Compound  Space group  Case  Functional  Calculated E_g^dir [eV]
MgCdS2  P-4m2  -1.2% biaxial strain in the (001) plane  B3LYP  3.439
Li₂LuBiTe₄  P2/m, monoclinic  -  TPSSh  1.989